DFT results

compound; space group; method; stacking period per layer in the parent crystal [angstrom]; shortest interlayer contact [angstrom]
Sr3Ir; No. 63; r2SCAN+rVV10; 6.85; 4.32
Dy2S2IBr; No. 25; r2SCAN+rVV10; 8.57; 4.02